Calculations on Ca<sub>2</sub>HgO<sub>2</sub>Br<sub>2</sub> in C2/m, monoclinic with DFT (r2SCAN) yield a valence-band separation E<sub>v1</sub> − E<sub>v2</sub> of 0.17 eV. With DFT (r2SCAN), we obtain for AgRhSe<sub>2</sub> in R-3m, rhombohedral a valence-band separation E<sub>v1</sub> − E<sub>v2</sub> of 0.00 eV. With r2SCAN+rVV10, we obtain for C<sub>13</sub>H<sub>16</sub>O<sub>4</sub>S<sub>2</sub> in P2<sub>1</sub>, monoclinic a valence-band separation E<sub>v1</sub> − E<sub>v2</sub> of 0.00 eV. With DFT (r2SCAN), we obtain for K<sub>2</sub>ZrTeO<sub>6</sub> in Fm-3m, cubic a valence-band separation E<sub>v1</sub> − E<sub>v2</sub> of 0.00 eV. With r2SCAN+rVV10, we obtain for C5H5NO4S in P212121 a valence-band separation E<sub>v1</sub> − E<sub>v2</sub> of 0.00 eV. With DFT (r2SCAN), we obtain for KZn(CO3)F in P-6c2, No. 188 a valence-band separation E<sub>v1</sub> − E<sub>v2</sub> of 0.18 eV. Calculations on C<sub>16</sub>H<sub>12</sub>Cl<sub>2</sub>O<sub>2</sub> in P-1, triclinic with r2SCAN+rVV10 yield a valence-band separation E<sub>v1</sub> − E<sub>v2</sub> of 0.00 eV. With r2SCAN+rVV10, we obtain for AgCl4In in No. 112 a valence-band separation E<sub>v1</sub> − E<sub>v2</sub> of 0.00 eV.